| crystal | symmetry | case | functional | remark | highest zone-center phonon frequency [cm-1] |
|---|---|---|---|---|---|
| Ca2SnO4 | Pbam | -3% biaxial strain parallel to (001) | DFT (r2SCAN) | without LO-TO splitting | 652 |